Task: estimate the DFT (r2SCAN) result for N5Zr6 [#12].
Answer: bare Drude plasma energy 3.81 eV, minimum Drude plasma frequency over polarization directions 3.33 eV, lowest plasmon energy 15.23 eV, plasmonic figure of merit −ε′/ε″ at 633 nm 0.60, solar absorptance at zero transmittance 33 % and luminous transmittance T_lum for a 10 nm thin film 23 %

Task: estimate the DFT (r2SCAN) result for the (010) Al2Ge2O7 surface [#14] (top layer 2 O, then Al, from the bulk band edges).
Answer: surface ionization potential (IP) 8.27 eV

Q: What does DFT (r2SCAN) give for AuLaMgP2 [#156]?
A: The electron band mass is 0.45 m_0.

Q: What does DFT (r2SCAN) give for NSn3Zr5 [#193]?
A: The superconducting critical temperature T_c at μ* = 0.10 is 1.1 K and the superconducting critical temperature T_c at μ* = 0.16 is 0.22 K.

Task: estimate the HSE06+D3 result for ZrSnPtSe6 [P3m1] (+3% biaxial strain in the (0001) plane).
Answer: calculated band-gap energy 0.46 eV

Task: estimate the DFT (r2SCAN) result for Ge4NiPt3Sr2 [#115].
Answer: ε_1 at 633 nm -9.1 and imaginary part of the dielectric constant at a wavelength of 633 nm 12

Task: estimate the DFT (r2SCAN) result for Au2Sn4Y3 [#12].
Answer: stiffness matrix element C46 -5.0 GPa

Q: What does DFT (r2SCAN) give for HMg2P [#166]?
A: The nearest-neighbour Mg–H distance is 1.80 Å and the nearest-neighbour Mg–P distance is 2.58 Å.

Task: estimate the r2SCAN+rVV10 result for amorphous Al67Hf17La16 oxynitride with 42% N (remark: a learned potential made the glass).
Answer: clamped-ion relative permittivity 4.20 and static dielectric constant 15.8

Q: What does r2SCAN + spin-orbit coupling give for Nowotny chimney-ladder Si7Tc4?
A: The spin-splitting energy ΔE (VB) is 0.00 meV and the conduction band spin-splitting energy is 0.00 meV.

Task: estimate the r2SCAN+U result for HgO14P4V2 [#2].
Answer: onset of opposite-spin states below the top of the valence band 1.97 eV and onset of opposite-spin states above the bottom of the conduction band 0.10 eV

Task: estimate the HISS result for Al3AsGaPSb2 [#38].
Answer: calculated band-gap energy 1.32 eV

Q: What does DFT (r2SCAN) give for CGaMn3 [#221]?
A: The volume-normalized absorption cross section of a small nanosphere in water (400–700 nm) is 14 μm²/μm³ and the volume-normalized absorption cross section of a small nanosphere in water (700–1350 nm) is 4.4 μm²/μm³.

Task: estimate the DFT (r2SCAN) result for Ta2Nb5V [I4/mmm].
Answer: average Bader volume per Ta atom 18.9 Å³, average Bader volume per Nb atom 17.8 Å³ and average Bader volume per V atom 14.0 Å³

Task: estimate the r2SCAN+rVV10 result for Al(OH)2Br·2H2O [#15].
Answer: energy above the convex hull 3 meV/atom, energy of cohesion 4.05 eV atom⁻¹ and ρ 2.28 g cm⁻³

Task: estimate the DFT (r2SCAN) result for the (100) B4CrY surface [#55] (top layer B (out of YCrB2), then B, YCrB (out of YCrB2) and B).
Answer: local magnetic moment of the topmost Cr atoms 1.22 Bohr magnetons

Task: estimate the GW (G0W0 from r2SCAN) result for Ag2CdSe2SiTe2 [#5].
Answer: calculated direct band gap 1.43 eV, Z(VBM) 0.76, CBM quasiparticle weight Z 0.79, calculated band gap in the presence of spin-orbit coupling 1.31 eV and calculated smallest direct gap including spin–orbit coupling (SOC) 1.31 eV

Q: What does HSE03 give for CGaGd3 [#221]?
A: The magnetic moment is 4.24 μB per atom.

Task: estimate the DFT (r2SCAN) result for CGeNbV [#164].
Answer: ρ 7.25 g cm⁻³, E_hull (compound itself excluded from the hull) 41 meV/atom, energy of cohesion 6.18 eV atom⁻¹ and Fermi-level density of states 0.50 per eV per atom

Q: What does hybrid DFT (HSE06) give for NiSe2O5 (nickel diselenite) [#60]?
A: The size of the largest magnetic moment inside any nickel atomic sphere is 1.74 Bohr magnetons.

Task: estimate the hybrid DFT (HSE06) result for a germanium dopant on a tantalum site in amorphous Ta–O (28.6 at.% Ta and 71.4 at.% O) (site-averaged) (remark: this method missed its lab check; a learned potential made the glass; often inside a band).
Answer: E_vert(-2→-3) referenced to the valence band maximum 4.83 eV and vertical transition level (-2 → -3), depth below the conduction band minimum 0.06 eV

Task: estimate the r2SCAN+rVV10 result for BeBr10Sc6 [#2].
Answer: magnetic moment 0.00 μB per atom

Task: estimate the r2SCAN+rVV10 with HSE06 band edges result for a dysprosium dopant on a zinc site in leiteite (zinc metaarsenite) (in the growth limit that most favours this defect).
Answer: E_f(q = +1, E_F = E_VBM) -0.92 eV, E_f(q = 0, E_F = E_VBM) 2.57 eV and E_f(q = -1, E_F = E_VBM) 6.19 eV

Task: estimate the DFT (r2SCAN) result for F4In2Y [#139].
Answer: CIE L* 82, a* coordinate in CIELAB color space 0.00, CIE b* 1 and chroma (C*_ab) 1